DFT results

According to PBEsol, quasi-harmonic to first order, at constant pressure, with the electrons' part, if any, G-phase Ta6Ni16Si7 has an isobaric heat capacity Cp at 300 K (PBEsol) of 667 J/(mol K).
According to DFT (PBEsol), ZrSiO4 [I41/amd] has a lowest zone-center optical phonon frequency (negative if imaginary) of 127.3 1/cm, a mean linear thermal expansivity at 300 K of 2.740 ppm/K, a heat-capacity-weighted average of the mode Grüneisen parameters at 300 K of 0.703, an isobaric heat capacity at 300 K of 100.98 J/(mol K) and a S_298.15 of 86.34 J/(mol K). Measurements on ZrSiO4 (I41/amd) find a linear thermal expansion coefficient of 4 10⁻⁶/K (zircon, 293 to 1273 K), a Grüneisen parameter of 1.071 (zircon, 298 K), a heat capacity of 97.8 J/(mol K) (zircon, ceramic) and a standard entropy of 84 J/(mol K) (zircon, 298 K).
According to PET-OMAD-S (machine-learned potential), LiPtAl2 [Fm-3m] has a lowest zone-center optical phonon frequency (negative if imaginary) of 191.5 1/cm, a mean linear thermal expansivity at 300 K of 12.33 ppm/K, a heat-capacity-weighted average of the mode Grüneisen parameters at 300 K of 1.714, an isobaric heat capacity at 300 K of 88.08 J/(mol K) and a S_298.15 of 101.84 J/(mol K).